Calculated properties

Ag2 Al3 Zn3 (R32, rhombohedral) by r2SCAN+SOC -> cell volume V (hexagonal axes) 378.5 Å³, number of formula units Z 3
Ge1 Ta1 (P63/mmc, hexagonal) by r²SCAN -> cell volume V (4 atoms) 66.97 Å³
O6 Pb1 Sn1 Sr1 Ti1 (P4/nmm, tetragonal) by MACE-MPA-0 (machine-learned potential) -> cell volume V (Z = 2) 262.7 Å³
As3 Co2 Nb1 (R-3m, rhombohedral) by r2SCAN+rVV10 -> cell volume V (hexagonal axes) 270.9 Å³, number of formula units Z 3, volume per atom 15.05 Å³
hexagonal cadmium telluride (P63mc, hexagonal) by PBE+D3 -> cell volume V 139.9 Å³, number of formula units Z 2
TiMoCu2 (P4mm) by EAM (force field) (remark: doubtful: it relaxed to a cell whose proportions differ from the given one's by over 8%) -> cell volume V (4 atoms) 58.45 Å³
Al1 As4 Ga6 Sb3 (R3m, rhombohedral) by GGA-PBEsol -> cell volume V (hexagonal axes, Z = 3) 1057 Å³
RbSrBiF6 (P-6) by r²SCAN -> cell volume V 138.2 Å³, number of atoms in the cell 9
HfTiNb2Si4 (Pm) by PET-OMat-S (machine-learned potential) -> cell volume V 126.0 Å³, number of formula units Z 1
C1 Hf1 V1 (P3m1, trigonal) by GGA-PBE -> cell volume V 40.92 Å³, number of formula units Z 1
As2 Ge3 S3 (Pmn21, orthorhombic) by r2SCAN+rVV10 -> cell volume V 347.8 Å³, number of formula units Z 2, volume per atom 21.74 Å³
Ta (Pm-3n) by optB88-vdW -> cell volume V 148.6 Å³, number of atoms in the cell 8, volume per atom 18.57 Å³
F6 Sc1 Zr1 (R-3m, rhombohedral) by r²SCAN -> cell volume V (hexagonal axes) 416.9 Å³, number of atoms in the cell 24, volume per atom 17.37 Å³
marcasite-type ruthenium diarsenide (Pnnm, orthorhombic) by r²SCAN -> cell volume V (Z = 2) 101.2 Å³, volume per atom 16.86 Å³
Ba1 Ca1 O6 Zr2 (P4/mmm, tetragonal) by DFT-LDA -> cell volume V 139.1 Å³, number of formula units Z 1, volume per atom 13.91 Å³
Al1 In3 Sb4 (P2/m, monoclinic) by r²SCAN -> cell volume V 217.0 Å³, number of formula units Z 1